compound & symmetry & case & theory & remark & surface energy per unit area [J/m^2] \\
\hline
ZnInPTe & R3m, no. 160 & (11$\bar{2}$0) facet & r2SCAN & - & 0.51 \\
PdZnP$_{2}$ & Pca2$_{1}$, no. 29 & (001) facet & r2SCAN & - & 0.65 \\
Ag$_{2}$PbMgS$_{4}$ & I$\bar{4}$, no. 82 & (213) facet & r²SCAN+rVV10 & may be polar & 0.54 \\
Sr6La2Al4O15 & C2 & (310) surface & r2SCAN & - & 1.00 \\
GaAlAsSb & R3m, no. 160 & (11$\bar{2}$0) facet, 4.2 Å slab & r²SCAN+D4 & - & 0.60 \\
Sr$_{3}$GaN$_{3}$ & P6$_{3}$/m, no. 176 & (10$\bar{1}$2) facet & r²SCAN+rVV10 & - & 0.93 \\
La$_{2}$Al$_{3}$Ge$_{4}$ & Cmce, no. 64 & (010) facet, half a layer of Al termination above Ge & r2SCAN & - & 0.92 \\
antifluorite Mg$_{2}$Ge & Fm$\bar{3}$m, no. 225 & (110) facet, 6.7 Å slab & LDA & - & 0.96 \\
Ta2NbAl2 & P4/mbm & (101) surface, 12.4 Å film & r2SCAN & - & 2.61 \\
ZrTaB$_{4}$ & Immm, no. 71 & (011) facet & r2SCAN & - & 2.30 \\
Re$_{8}$OsIr & Amm2, no. 38 & (051) facet & r2SCAN & - & 3.20 \\
BiScO4 & Cmmm & (010) surface & r2SCAN & - & 0.70 \\